Cu$_2$CdSnSeTe$_3$ (Cm, monoclinic); optB88-vdW; density of states within about 0.4 eV of the Fermi energy: 0.154 states/eV per atom